DFT results

Calculations on Fe2Co3Ge in P-3m1 (-1% uniaxial strain along [0001]) with rev-vdW-DF2 yield a total magnetic moment per atom of 1.64 μ_B/atom. With DFT (r2SCAN), we obtain for CaCdC4N4S4 in C2, #5 (remark: doubtful: two programs disagree under PBEsol) a hole conductivity effective mass (directional harmonic mean) of 4.278 mₑ. Calculations on P63/mmc WS2(0001) on P63mc CdS(0001)A with r²SCAN+rVV10 with HSE06 band edges yield a valence-band edge of WS2 above that of CdS of 0.367 eV and a conduction-band edge of WS2 above that of CdS of -0.320 eV. Calculations on Ta and W on each other's sites in TaWMn4 in P-3m1, #164 (charge: 0) with DFT (r2SCAN) yield a defect formation energy E_form of a closely spaced antisite pair of -0.08 eV. With DFT (r2SCAN), we obtain for Y5GaS4 in I4/m a r2SCAN λ⟨ω²⟩ with spin-orbit correction where applied of 147 meV² and a logarithmic average phonon frequency ω_log in r2SCAN, including any spin-orbit correction of 19.6 meV. Calculations on LiMg6AlO8 in Fm-3m with r²SCAN+rVV10 yield a total magnetic moment per atom of 0.00 μ_B/atom. With DFT (r2SCAN), we obtain for ZnGa2Se4 in P-42m, #111 a high-frequency edge of the phonon DOS of 293 cm-1, a highest zone-center longitudinal optical phonon frequency of 292 cm-1, a first moment of the normalized phonon density of states of 159 cm-1, a θD (from mean phonon frequency) of 305 K, a largest frequency gap in the phonon band structure of 0 cm-1 and a zero-point energy correction of 29.6 meV atom⁻¹. Calculations on HgP2 in R3m, #160 with r²SCAN with spin–orbit coupling (remark: The undoped crystal's own electrons and holes change the coefficient by 10 μV/K or more up to 10¹⁸ per cm³ at 600 K and up to 10¹⁹ at 900 K, and the second set's often at heavier doping and lower temperature too. Those values, of which some even have their sign reversed, hang on the gap, and on giving electrons and holes the same relaxation time. r2SCAN usually makes a gap too narrow. HSE06 gives these bands a gap of 0.66 eV) yield a Seebeck coefficient S of the undoped material at 600 K of -237 uV/K and a Seebeck coefficient S of the undoped material at 900 K of -128 uV/K. With DFT (r2SCAN), we obtain for Zr4FeAl in P4/mcc, #124 (remark: metallic, and in good metals electrons carry most of the heat) a B/G of 2.64, a speed of longitudinal sound waves of 5.08 km s⁻¹, a shear wave velocity of 2.55 km s⁻¹, an average sound velocity of 2.86 km s⁻¹, a Debye temperature of 313 K and a κL,min of 0.76 W/(m·K). With GW (G₀W₀@r²SCAN), we obtain for AgCuAl2O4 in P-6m2 a VBM quasiparticle weight Z of 0.69 and a quasiparticle residue at the bottom of the conduction band of 0.77. With r²SCAN+rVV10, we obtain for NaZnScCl6 in P-31c an E_hull of 9 meV atom⁻¹, a cohesive energy Ec of 3.72 eV per atom and a density of 2.75 g/cm³. With hybrid DFT (HSE06), we obtain for TaMo2Te2Se4 in P3m1, #156 a largest sphere-integrated Ta moment magnitude of 0.32 μ_B and a largest sphere-integrated Te moment magnitude of 0.12 μ_B.